Simulation summary

compound; space group; theory; result
Pt4Ge3Si3; Pm; DFT (PBEsol); "volume of the conventional unit cell 331.6 Å³; number of formula units Z 2"
Hf2Sn3S2Se8; P3m1; HSE06+D3; "volume of the conventional unit cell 384.3 Å³; number of atoms in the cell 15"
Al2 C4 Hf3 W3; P3m1; vdW-DF-cx; "volume of the conventional unit cell 160.8 Å³; number of formula units Z 1"
Au1 Cu2 Hf2 In2 Ni1; P-4m2; SevenNet-l3i5 (machine-learned potential); volume of the conventional unit cell (8 atoms) 135.3 Å³
ordered Cs0.5Rb0.5CaAs; P4mm; DFT (PBEsol); "volume of the conventional unit cell 210.4 Å³; number of atoms in the cell 6"
Pd1 Ti2; P4/nmm; r2SCAN+D3(BJ)-ATM+SOC; volume of the conventional unit cell (6 atoms) 96.45 Å³
Al2 Nb1 Ru1; I-4m2; DFT (r2SCAN); "volume of the conventional unit cell 121.1 Å³; number of atoms in the cell 8"
C3 Sc1 W2; P-6m2; DFT (PBEsol); volume of the conventional unit cell (Z = 1) 63.84 Å³
Al3 Co2; P-3m1; DFT (r2SCAN); "volume of the conventional unit cell 66.90 Å³; number of atoms in the cell 5"
Ir1 Li2 N1; Immm; DFT (r2SCAN); volume of the conventional unit cell (8 atoms) 93.36 Å³
Sn1 V6 Zn1; Pmm2; DFT (r2SCAN); volume of the conventional unit cell (8 atoms) 118.2 Å³
Sc2H3Br3; R32; vdW-DF-cx; "volume of the conventional unit cell (hexagonal axes) 383.1 Å³; number of atoms in the cell 24"
B12 Ca2 O21 Sr1; Pmn2_1; DFT (r2SCAN); "volume of the conventional unit cell 589.0 Å³; number of formula units Z 2"
Mo1 S6 W1; Cmmm; DFT (PBE); "volume of the conventional unit cell 1349 Å³; number of formula units Z 6; volume per atom 28.09 Å³"
Al2 Ga3 In1 N6; P31m; DFT (PBEsol); "volume of the conventional unit cell (Z = 1) 139.6 Å³; volume per atom 11.64 Å³"
Bi2 Fe2 O7 Zn1; P2_1; r2SCAN+rVV10; "volume of the conventional unit cell 332.2 Å³; number of atoms in the cell 24; volume per atom 13.84 Å³"
Ge5SSeTe3; Cm; DFT (PBEsol); "volume of the conventional unit cell 479.4 Å³; number of atoms in the cell 20"
Cu2 Mg1 Sc1; Fm-3m; DFT (r2SCAN); volume of the conventional unit cell (Z = 4) 256.2 Å³
cubic strontium stannate; Pm-3m; PET-OMat-S (machine-learned potential); "volume of the conventional unit cell (5 atoms) 69.54 Å³; volume per atom 13.91 Å³"
Cu1 Hf1 Ni2; I4/mmm; DFT (r2SCAN); "volume of the conventional unit cell 104.2 Å³; number of atoms in the cell 8"
As1 Br1 Cl7 H1; P-1; r2SCAN+rVV10; "volume of the conventional unit cell (Z = 2) 554.8 Å³; volume per atom 27.74 Å³"
CuPt-ordered Ga2PAs; R3m; DFT (PBEsol); "volume of the conventional unit cell (hexagonal axes) 256.1 Å³; number of formula units Z 3"
Al1 As1 B1 Sb1; Pmm2; PBE+D3(BJ); "volume of the conventional unit cell 81.97 Å³; number of formula units Z 1"
TiPt5Hg2; P4/mmm; DFT (r2SCAN); "volume of the conventional unit cell 130.9 Å³; number of atoms in the cell 8"